{"compound": "Sn2GeC5", "space_group": "P3m1, no. 156", "method": "r²SCAN", "conventional cell volume [Å³]": 101.2, "number of atoms in the cell": 8}
{"compound": "KIF6 (potassium hexafluoroiodate(V))", "space_group": "R-3m, no. 166", "method": "r²SCAN", "unit cell volume (hexagonal axes, 24 atoms) [Å³]": 421.8}
{"compound": "LiIO4 (lithium metaperiodate)", "space_group": "P2_1/c, no. 14", "method": "r²SCAN", "unit cell volume [Å³]": 133.3, "number of atoms in the cell": 12, "volume per atom [Å³]": 11.11}
{"compound": "ScNbO4 (scandium orthoniobate)", "space_group": "I4_1md, no. 109", "method": "r²SCAN", "unit cell volume (24 atoms) [Å³]": 285.4}